Simulation summary

NbWGe2Si2 in C2/m by PET-MAD-S 1.6 (machine-learned potential) => cell volume 177.1 Å³, number of formula units Z 2
columbium in Cccm by SOGGA => cell volume 213.2 Å³, number of atoms in the cell 12, volume per atom 17.77 Å³
TiZr4 in R-3m by DFT (r2SCAN) => cell volume (hexagonal axes) 327.0 Å³, number of formula units Z 3, volume per atom 21.80 Å³
MgYCuAsP in Cm by MS-PBEl => cell volume (Z = 4) 400.3 Å³, volume per atom 20.02 Å³
ordered Sc0.75In0.25N in Cmmm by DFT (r2SCAN) => cell volume 187.2 Å³, number of atoms in the cell 16, volume per atom 11.70 Å³
GeSi2Te5 in Pc by r2SCAN+rVV10 => cell volume (Z = 8) 2037 Å³, volume per atom 31.83 Å³
BaHgP in P63/mmc by DFT-LDA => cell volume 153.5 Å³, number of formula units Z 2
PtSi2P4 in P-3 by r2SCAN+rVV10 => cell volume 1040 Å³, number of formula units Z 8, volume per atom 18.58 Å³